Computed values

[r2SCAN+rVV10] Rb2PbBr4 (No. 55): energy above hull = 11 meV/atom, cohesive energy = 3.13 eV/atom, density = 4.36 g/cm³, formation energy with spin-orbit coupling = -1.558 eV/atom
[r²SCAN] Ni6RhGe (No. 12): magnetisation = 0.48 T, spin polarisation at Fermi level = -59 %
[r²SCAN] Ba2LuH3O2 (No. 66): formation energy = -1.89 eV per atom
[r2SCAN+rVV10 shifted to the HSE06 gap] C12H8FeN4S2 (No. 15): refractive index at long wavelengths = 2.06, electronic permittivity = 4.26, refractive index at 589 nm = 2.26, birefringence at long wavelengths = 0.519, birefringence at 589 nm = 0.688, onset of direct absorption at 1 per μm = 2.45 eV
[r2SCAN+U] NaLi2CeI6 (No. 146): site moments (Ce) = 1.03 μB
[r²SCAN] La2Mg2In3 (No. 63): shear modulus = 37.9 GPa, Young's modulus = 91.3 GPa, Poisson ratio = 0.21, density = 5.66 g/cm³, hydrostatic bulk modulus = 51.7 GPa, universal anisotropy index = 0.22
[r2SCAN+rVV10] ZnSe(110) [F-43m]/CeO2(110) [Fm-3m] interface: work of separation = 1.11 J/m², shortest distance across = 1.96 Å, interface dipole = 2.37 eV
[r²SCAN] Fe10Pt17Al3 (P2/m): density = 15.36 g/cm³, cohesive energy = 5.58 eV/atom, states at Fermi level = 0.432 per eV per atom
[r²SCAN] In2AlGaTe4 (No. 121): formation energy = -0.41 eV per atom
[HSE] Pb4MgSe2Te3 (I4mm): density = 7.431 g/cm³, mean distance to the nearest neighbour = 2.992 Å, lattice constant a = 4.457 Å, lattice constant c = 31.36 Å, mean distance from the Mg site to its 6 nearest neighbours = 3.064 Å
[GW (G₀W₀@r2SCAN)] Ca2YW2O8(AsO4) (No. 88): quasiparticle weight at valence top = 0.77, quasiparticle weight at conduction bottom = 0.81, computed band gap with spin-orbit coupling = 6.28 eV
[revTPSS] MoPt2 (No. 71), at a pressure of 4 GPa: computed band gap = 0.00 eV
[r²SCAN] a-W7C3 (remark: a learned potential made the glass; this method failed its lab check): total thermal conductivity (100 K) = 1.99 W/(m K), total thermal conductivity (150 K) = 2.82 W/(m K), total thermal conductivity (200 K) = 3.61 W/(m K), total thermal conductivity (250 K) = 4.39 W/(m K), total thermal conductivity (400 K) = 6.70 W/(m K), total thermal conductivity (500 K) = 8.25 W/(m K)
[r²SCAN] Fe2RuIr9 (No. 123): resistivity times mean free path along worst axis = 16.2 ×10⁻¹⁶ Ω m²
[r²SCAN] Pb2CdTeO6 (C2/c): rms displacement along one axis at 0 K (Pb) = 0.036 Å, rms displacement along one axis at 0 K (Cd) = 0.038 Å, rms displacement along one axis at 0 K (Te) = 0.029 Å, rms displacement along one axis at 0 K (O) = 0.062 Å
[r2SCAN+rVV10] Sr3BiTe4 (No. 139): field gradient Vzz (Bi) = 89.4 ×10²¹ V/m², field gradient's asymmetry (Bi) = 0.00, quadrupole coupling size (Bi) = 913 MHz, highest NQR line (Bi) = 152 MHz